Simulation summary

Compound; Symmetry; Theory; Remark; Result
Sr₂PtSO₆; No. 87; DFT (PBE); -; "volume of the unit cell 245.0 Å³; number of formula units Z 2; volume per atom 12.25 Å³"
ZnMnGa₄Se₈; No. 81; r2SCAN+rVV10; -; "volume of the unit cell (Z = 1) 338.1 Å³; volume per atom 24.15 Å³"
RuPtZnAl; No. 216; DFT (PBEsol); -; "volume of the unit cell 215.3 Å³; number of formula units Z 4"
Y₂IrAgC; No. 123; hybrid DFT (HSE06); -; "volume of the unit cell 96.56 Å³; number of formula units Z 1"
MnB2; P6/mmm; DFT (PBEsol); not the ground state; "volume of the unit cell 22.19 Å³; number of atoms in the cell 3"
Ti6Ge2Pt; P-62m; r2SCAN-L; -; "volume of the unit cell 148.4 Å³; number of atoms in the cell 9; volume per atom 16.49 Å³"
HfPtS₄; No. 164; rev-vdW-DF2; -; "volume of the unit cell 120.8 Å³; number of atoms in the cell 6"
Ti₂AlSi; No. 123; DFT (PBEsol); -; "volume of the unit cell (Z = 1) 58.90 Å³; volume per atom 14.73 Å³"
H₂InI₅; No. 1; r2SCAN+D3(BJ)+SOC; -; "volume of the unit cell 290.5 Å³; number of formula units Z 1"
BN; No. 42; r2SCAN+rVV10; -; volume of the unit cell (8 atoms) 71.20 Å³
Mg₂Y₂AgAu₃; No. 107; r2SCAN+SOC; -; volume of the unit cell (Z = 2) 326.4 Å³
MgAlGaSnAs₄; No. 82; MACE-MPA-0 (machine-learned potential); -; volume of the unit cell (Z = 2) 415.9 Å³
LaAc3N4; Cmmm; DFT (r2SCAN); -; "volume of the unit cell 329.0 Å³; number of formula units Z 2"
rhombohedral YOF; No. 166; DFT (r2SCAN); -; "volume of the unit cell (hexagonal axes, 18 atoms) 236.2 Å³; volume per atom 13.12 Å³"
Ga6P2As3Sb; P3m1; DFT (r2SCAN); -; volume of the unit cell (Z = 1) 274.3 Å³
C₁₅H₁₂N₂O₂; No. 2; r2SCAN+rVV10; -; volume of the unit cell (62 atoms) 585.3 Å³
La₂SbO₅; No. 2; r2SCAN+rVV10; -; "volume of the unit cell 500.5 Å³; number of formula units Z 4; volume per atom 15.64 Å³"
SiZr₂TiO₈; No. 35; DFT (r2SCAN); -; "volume of the unit cell 261.0 Å³; number of formula units Z 2"
BaPtGaSn₂; No. 42; PET-OMat-S (machine-learned potential); -; "volume of the unit cell 519.1 Å³; number of formula units Z 4"
bcc K; -; DFT (PBEsol); doubtful; volume of the unit cell (2 atoms) 141.5 Å³
Cd₅Pb₃S₇Te; No. 8; SG4; -; "volume of the unit cell 857.8 Å³; number of atoms in the cell 32"
ZnSiN₂; No. 160; r2SCAN+D4; -; volume of the unit cell (hexagonal axes, Z = 3) 124.6 Å³
NaTaF₆; No. 132; DFT (r2SCAN); -; "volume of the unit cell 218.8 Å³; number of atoms in the cell 16"
olivine-type Mg₂GeSe₄; -; LAK; -; volume of the unit cell (28 atoms) 687.1 Å³